DFT results

r2SCAN run on Zr4Mn (I4/m) finished: unit cell volume (Z = 2) = 204.8 Å³
r2SCAN+rVV10 run on RuAsP3 (P1) finished: volume of the unit cell (15 atoms) = 244.6 Å³, volume per atom = 16.31 Å³
PBEsol run on Mg6S5Se (C222) finished: conventional cell volume = 555.1 Å³, number of formula units Z = 2
r2SCAN run on Ag2ZnSiSe4 (Pmn2_1) finished: unit cell volume (16 atoms) = 386.0 Å³, volume per atom = 24.12 Å³
r2SCAN+rVV10 run on Ca3Bi4Cr2O19 (R-3) finished: unit cell volume (hexagonal axes) = 1358 Å³, number of atoms in the cell = 84, volume per atom = 16.17 Å³
r2SCAN+U run on Ra2CoPdO4 (I4/mmm) finished: cell volume = 265.9 Å³, number of formula units Z = 2
PBE+D3(BJ) run on SbNbP2Cl2 (P-6m2) finished: volume of the unit cell = 142.1 Å³, number of formula units Z = 1, volume per atom = 23.69 Å³
r2SCAN run on CdPd5As (P4/mmm) finished: cell volume V = 112.9 Å³, number of formula units Z = 1